When Cs2KMn(CN)6 (P21/c) is calculated with r2SCAN shifted to the HSE06 gap, the theoretical optical absorption onset relative to E_g is 0.04 eV, the direct absorption onset at α = 10 μm⁻¹ is 5.30 eV, the optical absorption coefficient for vertical transitions at a wavelength of 589 nm is 0.00 per μm and the maximum theoretical PV efficiency for a 0.5-micrometer-thick absorber (direct absorption only) is 1.6 %.
We ran r2SCAN shifted to the HSE06 gap on As2Ba3O5Pa2 (I4/mmm) and found that its theoretical optical absorption onset relative to E_g is 0.59 eV, its direct absorption onset at α = 10 μm⁻¹ is 2.49 eV, its optical absorption coefficient for vertical transitions at a wavelength of 589 nm is 0.74 per μm and its maximum theoretical PV efficiency for a 0.5-micrometer-thick absorber (direct absorption only) is 18.1 %.